Computed values

* tetragonal ordered RbBr0.5I0.5 (#123): DFT-PBEsol low-frequency dielectric constant 6.2
* α-MgH2: DFT-HSE06 low-frequency dielectric constant 9.8
* monoclinic Na3LiTi2O6 (#15): DFT-HSE06 low-frequency dielectric constant 27.4
* tetragonal Cu2ZnTiS4 (#82): r2SCAN+rVV10 low-frequency dielectric constant 13.6
* hexagonal Ba3AsN (#176): r2SCAN+rVV10 low-frequency dielectric constant 37.9
* rhombohedral ScGa2AlO6 (#146): DFT-PBEsol low-frequency dielectric constant 15.4
* tetragonal BiOCl (P4/nmm): PBE+D3(BJ) low-frequency dielectric constant 40.0
* monoclinic Mg5Zn2O7 (#12): DFT-PBEsol low-frequency dielectric constant 13.7
* hexagonal YTlS2 (#194): DFT-PBEsol low-frequency dielectric constant 22.2
* xenotime-type LuAsO4: DFT-r2SCAN low-frequency dielectric constant 9.5
* tetragonal Pb2MoWO8 (#82): DFT-PBEsol low-frequency dielectric constant 23.9
* monoclinic Ta2O3BrCl3 (#8): r2SCAN+D4 low-frequency dielectric constant 24.0
* cubic Ba2ZrTiO6 (#225), external pressure of 10 GPa: DFT-PBE (remark: doubtful) low-frequency dielectric constant 66.2
* tetragonal NaBiTi2O6 (#99): DFT (LDA) low-frequency dielectric constant 93.2; vs experiment: Bi0.5Na0.5TiO3 (alloy, perovskite, rhombohedral, R3c): static permittivity 705 (ceramic, 298 K, at 100 kHz, 95% dense, LCR meter)
* orthorhombic Na2PdAs2 (#63): DFT-r2SCAN low-frequency dielectric constant 20.0
* rhombohedral SrZrN2 (#166): DFT-r2SCAN low-frequency dielectric constant 178.2
* rhombohedral MgCdSTe (#160), (11-20)-plane biaxial strain: +1%: DFT-PBE (remark: doubtful) low-frequency dielectric constant 9.9
* K4ZnPAs (R3m): DFT-PBEsol (remark: doubtful) low-frequency dielectric constant 8.6
* rhombohedral Li8PtO6 (#148), external pressure of 10 GPa: DFT-PBEsol low-frequency dielectric constant 8.5
* zinc-blende ZnSe (#216), under biaxial strain of +3.6% in the (001) plane, other dimensions fixed: DFT-PBEsol (remark: doubtful) low-frequency dielectric constant 11.7; vs experiment: unstrained ZnSe (F-43m): static permittivity 9.1 (unclamped)
* cubic Na6MgCl8 (#225): DFT-r2SCAN low-frequency dielectric constant 5.1
* half-Heusler TiCoSb (#216), (001)-plane biaxial strain: +1.2%: DFT-PBEsol low-frequency dielectric constant 31.3
* rhombohedral BN: r2SCAN+D4 low-frequency dielectric constant 5.2; vs experiment: BN (phase not stated): static permittivity 7.1 (298 K, from infrared measurement)
* monoclinic ordered MgTe0.5Se0.5 (#8): DFT-PBEsol low-frequency dielectric constant 7.8